Formula, Space group, Theory, Conventional cell volume [Å³], Number of atoms in the cell
K2TiBrCl5, I4mm, HSE06, 507.5, 18